r2SCAN gives ScVO4 (C2/m) a density-of-states mass of conduction electrons of 4.8 m0, an effective density of states at the conduction band edge at 300 K of 2.6e+20 cm⁻³, an energy difference between the first and second conduction bands of 0.09 eV, a hole eff. mass of 4.6 m0, a mdh* of 11 m0 and an effective density of states in the valence band at 300 K of 8.8e+20 cm⁻³.
Boltzmann equation in r2SCAN+rVV10 predicts that Mg₂CdS₃ (Cc) has a ratio of largest to smallest principal lattice thermal conductivity at 300 K from the phonon Boltzmann equation at the r²SCAN level of 1.24, a κ_lat along the lowest-conductivity axis (T = 300 K, BTE, r²SCAN) of 6.67 W/(m K), an average relative linewidth ⟨Γ/ω⟩ at 300 K from the r2SCAN phonon Boltzmann equation of 1.20 % and a mean phonon thermal conductivity κph at 300 K calculated using r2SCAN with van der Waals corrections of 7.46 W/(m K).
r2SCAN+rVV10 with HSE06 band edges gives a N-for-S substitution in CdGaSbS (R3m) (growth conditions most conducive to defect formation) an energy of formation for net charge 0 with the electron chemical potential at the VBM of 2.09 eV and an energy of formation for net charge -1 with the electron chemical potential at the VBM of 2.12 eV.
PBEsol gives NiGa (201) (P2₁3) (NSP calculation) a work function Φ of 4.74 eV.
r2SCAN gives LaAu₂Ge₂ (I4/mmm) a total DOS at the Fermi energy calculated with SOC of 0.28 per eV per atom.
r2SCAN predicts that Fe2AlO6 (P321) has a crystallographic density Dx of 4.88 g/cm^3, an energy above the convex hull of competing phases of 115 meV per atom, an atomization energy per atom of 5.08 eV/atom and a D(EF) of 0.06 per eV per atom.
r2SCAN predicts that ZnInON (Pmc2₁) (at T = 300 K) has a cubic anharmonic force as a percentage of the harmonic force at classical thermal displacements of 20, a percentage of the inverse lifetime of heat-carrying phonons due to four-phonon collisions of 8 and a percentage of κ_lat carried by phonon coherences of 0.00.
r2SCAN with HSE06 band edges gives a F-for-O substitution in CaAu₂O₄ (I4₁/a) (remark: further charges may be stable) a (+1/0) charge transition level above the VBM of 2.04 eV, a (+1/0) charge transition level below the CBM of 1.31 eV, a (0/-1) charge transition level above the VBM of 2.67 eV and a (0/-1) charge transition level below the CBM of 0.68 eV.
DD-RSH-CAM gives ZrMo₂O₈ (P3̄m1) a calculated direct gap Eg,dir of 5.982 eV.
r2SCAN gives WN (Pm3̄m) a root-mean-square Fermi speed ⟨v_F²⟩^(1/2) of 7.15 10⁵ m/s, an ωp,a of 5.46 eV, an unscreened plasma frequency along b of 5.46 eV and a plasma frequency for light polarized along c of 5.46 eV.
r2SCAN predicts that Pr₃Al₄Si₆ (P3̄m1) has a shear modulus G of 44.4 GPa, a Young's modulus E of 113 GPa, a Poisson ratio of 0.27, a crystallographic density Dx of 4.21 g/cm^3, a bulk modulus under hydrostatic loading of 81.1 GPa and a Ranganathan–Ostoja-Starzewski anisotropy index of 0.54.
r2SCANh, of the electrons alone, at long wavelengths predicts that wurtz-stannite Cu₂MgSiS₄ has a refractive index anisotropy (Δn) of 0.068 and a n of 2.361.
HSE06 predicts that MgBe₂SeS₂ (Cc) (+1.2% uniaxial strain parallel to [001]) (remark: without LO-TO splitting) has a top zone-centre optical mode of 560 1/cm.
revPBE0 gives half-Heusler TiPdGe ((110) plane strained biaxially by -1.5%) a calculated electronic band gap of 1.56 eV.
r2SCAN predicts that Sc₂Fe₅AlB₂ (P4/mbm) has a net magnetic moment μ of 0.76 μB/atom.
LDA predicts that orthorhombic CsPbBr₃ (-0.8% uniaxial strain parallel to [010]) has a calculated electronic band gap of 2.72 eV.
r2SCAN+rVV10 predicts that NiV₂S₆ (C2/m) has a number of electrons in occupied 3d states per Ni atom of 8.6, an occupied Ni 3d band center relative to the Fermi level of -2.21 eV, a number of electrons in occupied 3d states per V atom of 3.8, an occupied V 3d band center relative to the Fermi level of -2.79 eV, a number of electrons in occupied 3p states per S atom of 4.4 and an occupied S 3p band center relative to the Fermi level of -3.47 eV.
r2SCAN predicts that CaNbSi₂O₇ (C2) (at T = 600 K) has a lattice thermal conductivity along the a axis of 2.5 W/(m K), a κ_lat (b axis) of 1.9 W/(m K) and a c-axis lattice thermal conductivity of 2.6 W/(m K).
r2SCAN's bands fitted to HSE06's (with spin-orbit coupling) gives ZnSc₂S₄ thiospinel a band-gap energy of the bands employed, from HSE06 with spin-orbit coupling (SOC) of 1.51 eV.
PET-OMat-S (machine-learned potential) predicts that LaSc3GaN5 (R3m) has an E_form of -1.35 eV/atom.
r2SCAN+rVV10 predicts that Rb₂PdP₂ (Cmcm) (at T = 300 K) has a κph of 1.2 W/(m K), a monoisotopic lattice thermal conductivity of 1.2 W/(m K), a κ_lat (grain size 100 nm) of 0.96 W/(m K), a thermal diffusivity of the lattice of 0.84 mm²/s, a volumetric heat capacity at constant volume of 1.38 MJ/(m³ K) and an anharmonic linewidth/frequency (heat-capacity-weighted, %) of 2.5.
r2SCAN+U gives CoCrZrO₅ (P2₁/c) a mean atomic volume of 10.2 Å^3/atom.
Measurements on GaP (sphalerite, F-43m) find a refractive index of 3.37. Measurements on GaP (zinc blende, F-43m) find a refractive index of 3.452 (at 545 nm). r2SCAN predicts that wurtzite GaP has an ordinary refractive index of 3.011 and a refractive index nc (E ∥ c) of 3.074.
r2SCAN predicts that Ca3Ru4Sn4 (I-43m) has a calculated electronic band gap of 0.00 eV.